SnCaBaBr6 (P42nm) by r2SCAN+rVV10 -> mean Bader charge on barium atoms 1.58 e, mean Bader charge on calcium atoms 1.57 e, mean Bader charge on tin atoms 1.24 e, mean Bader charge on bromine atoms -0.73 e
Ni2AcLaSb2 (P-3m1) by DFT (r2SCAN) -> mean Bader charge on lanthanum atoms 1.54 e, mean Bader charge on actinium atoms 1.68 e, mean Bader charge on nickel atoms -0.56 e, mean Bader charge on antimony atoms -1.05 e
AlBa2F7 (C2/c) by DFT (r2SCAN) -> mean Bader charge on barium atoms 1.74 e, mean Bader charge on aluminum atoms 2.62 e, mean Bader charge on fluorine atoms -0.87 e
iota-phase Ce7O12 by r2SCAN+U -> mean Bader charge on cerium atoms 2.26 e, mean Bader charge on oxygen atoms -1.32 e
PdRh2Co (R3m) by DFT (r2SCAN) -> mean Bader charge on cobalt atoms 0.38 e, mean Bader charge on rhodium atoms -0.16 e, mean Bader charge on palladium atoms -0.07 e
Rh2Ni2Zr3As4 (Pm) by DFT (r2SCAN) -> mean Bader charge on zirconium atoms 1.65 e, mean Bader charge on nickel atoms -0.22 e, mean Bader charge on rhodium atoms -0.63 e, mean Bader charge on arsenic atoms -0.81 e
Ga2Au3Cu4 (C2/m) by DFT (r2SCAN) -> mean Bader charge on copper atoms 0.16 e, mean Bader charge on gold atoms -0.59 e, mean Bader charge on gallium atoms 0.56 e
Al12Mg16La (R3m) by DFT (r2SCAN) -> mean Bader charge on lanthanum atoms 0.82 e, mean Bader charge on magnesium atoms 1.34 e, mean Bader charge on aluminum atoms -1.86 e